With PET-OMat-S (machine-learned potential), we obtain for red lead (Pb₃O₄) in Pbam, #55 a cell volume V of 249.1 Å³ and a number of atoms in the cell of 14.